## Al4PAs2Sb (space group R3m), +3% uniaxial strain along [0001]
PBEsol results
average volume per atom: 24.2 Å3/atom